First-principles data

Q: What does r2SCAN give for Er4GaS2 (Cmcm) (remark: 4f moments left out)?
A: The total spin moment per formula unit is 0.00 μB.

Task: estimate the r2SCAN result for double perovskite Ca2MgIrO6.
Answer: total spin moment per formula unit 0.00 μB

Q: What does optB88-vdW give for CrMn2Ni (P4/mmm) (remark: doubtful)?
A: The total spin moment per formula unit is 4.19 μB.

Task: estimate the r2SCAN result for CaCoZn2Ga (P4/mmm).
Answer: total spin moment per formula unit 0.00 μB

Task: estimate the r2SCAN result for Ni3SnN (Pm-3m).
Answer: total spin moment per formula unit 0.00 μB

Task: estimate the PBE result for CsSrLuCl6 (P-31c).
Answer: total spin moment per formula unit 0.00 μB

Task: estimate the r2SCAN result for Co3NiIr2 (C2/m).
Answer: total spin moment per formula unit 7.39 μB

Q: What does r2SCAN give for OsSbP (P2_1/c)?
A: The total spin moment per formula unit is 0.00 μB.

Q: What does AM05 give for Ti3Co5Al2 (P4/mmm) (remark: another spin order may be lower)?
A: The total spin moment per formula unit is 1.99 μB.

Task: estimate the r2SCAN result for La2IrPd3As4 (P-4m2).
Answer: total spin moment per formula unit 0.32 μB

Task: estimate the r2SCAN result for MgZr3Zn4 (I4/mmm).
Answer: total spin moment per formula unit 0.00 μB

Q: What does r2SCAN give for CuHg2GaTe4 (I-42m)?
A: The total spin moment per formula unit is 0.00 μB.

Q: What does r2SCAN give for HfTi2AlN (P4/mmm)?
A: The total spin moment per formula unit is 0.00 μB.

Task: estimate the r2SCAN result for VMo2B4 (Immm).
Answer: total spin moment per formula unit 0.00 μB

Task: estimate the PBE result for PdNi2 (P-3m1).
Answer: total spin moment per formula unit 1.67 μB

Task: estimate the r2SCAN result for NbV2B6 (P6/mmm).
Answer: total spin moment per formula unit 0.00 μB

Q: What does r²SCAN+D4 give for Bi2SF4 (Cm)?
A: The total spin moment per formula unit is 0.00 μB.

Q: What does r2SCAN give for Ni4O5 (P-3m1)?
A: The total spin moment per formula unit is 0.00 μB.

Task: estimate the PBEsol result for CoNiAl5 (Cm).
Answer: total spin moment per formula unit 0.49 μB

Task: estimate the r2SCAN result for AlBN2 (R-3m).
Answer: total spin moment per formula unit 0.00 μB

Task: estimate the HSEsol result for CuCdBS3 (P21).
Answer: total spin moment per formula unit 0.00 μB

Q: What does r2SCAN give for GdPt3 (Pm-3m) (remark: other calculations of this phase find no net moment)?
A: The total spin moment per formula unit is 7.03 μB.

Q: What does r²SCAN+U+rVV10 give for K3Fe2Cl9 (C2)?
A: The total spin moment per formula unit is 0.00 μB.

Task: estimate the r2SCAN result for CsKCrI4 (P42/mmc).
Answer: total spin moment per formula unit 0.00 μB

Task: estimate the PBEsol result for Nb2V2Au3 (P3m1) (remark: not the ground state).
Answer: total spin moment per formula unit 0.71 μB

Q: What does HSE06 give for Ba3Lu2O5Se (P4/mmm)?
A: The total spin moment per formula unit is 0.00 μB.

Task: estimate the PBE result for La2RuAlO6 (P4/mmm) (remark: another spin order may be lower).
Answer: total spin moment per formula unit 0.82 μB

Task: estimate the rev-vdW-DF2 result for HgAs2 (C2/m).
Answer: total spin moment per formula unit 0.00 μB

Q: What does PBE+U give for YCrO3 (R-3c)?
A: The total spin moment per formula unit is 0.00 μB.

Task: estimate the r2SCAN result for Cs2ReF7 (C2/c) (remark: the magnetic order is undecided).
Answer: total spin moment per formula unit 2.0 μB

Q: What does rev-vdW-DF2 give for VReS2Te2 (P-6m2) (remark: another spin order may be lower)?
A: The total spin moment per formula unit is 0.88 μB.

Task: estimate the r2SCAN result for Cr2P (P-62m).
Answer: total spin moment per formula unit 1.0 μB